monoclinic MgZn2CdO4 (space group Pm, #6)
functional: DFT (PBE)
volume of the conventional unit cell (8 atoms): 108.0 Å³

La3Ag2Al (space group P-3m1)
functional: DFT (PBEsol)
unit cell volume (6 atoms): 158.9 Å³

ZrOTe (space group P4/nmm)
functional: r²SCAN+rVV10
unit-cell volume (Z = 2): 119.9 Å³
volume per atom: 19.99 Å³

triclinic CuGa2Se3S (space group P1, #1)
functional: DFT (r2SCAN)
unit cell volume: 157.6 Å³
number of formula units Z: 1
volume per atom: 22.51 Å³

rhombohedral V2Mn3CoSi2 (space group R3m, #160)
functional: SG4
volume of the unit cell (hexagonal axes, Z = 3): 261.4 Å³
volume per atom: 10.89 Å³

vacancy-ordered double perovskite cesium hexachlorotungstate(IV)
functional: DFT (PBE)
conventional cell volume: 1174 Å³
number of atoms in the cell: 36
volume per atom: 32.61 Å³

hexagonal Rb3Bi
functional: DFT (PBE)
unit-cell volume (Z = 2): 393.2 Å³
volume per atom: 49.15 Å³

InCuO (space group Cmme)
functional: DFT (PBEsol)
remark: doubtful
conventional cell volume (12 atoms): 204.3 Å³